Calculated properties

CsAgCl3 (space group I4/mmm)
functional: r2SCAN + spin-orbit coupling
remark: The undoped crystal's own electrons and holes change the coefficient by 10 μV/K or more up to 10²¹ per cm³ at 300 K, up to 10²¹ at 600 K and up to 10²¹ at 900 K, and the second set's often at heavier doping and lower temperature too. Those values, of which some even have their sign reversed, hang on the overlap, and on giving electrons and holes the same relaxation time. r2SCAN can close a real gap. HSE06 gives these bands no gap
thermopower S (undoped, T = 300 K): -9 μV/K
thermopower S (undoped, T = 600 K): -15 μV/K
thermopower S (undoped, T = 900 K): -14 μV/K

Si2 Ta1 Ti1 (space group Pmn21, no. 31)
functional: hybrid DFT (HSE06)
D(E) averaged from about 0.2 eV below to about 0.2 eV above E_F: 0.377 states/eV per atom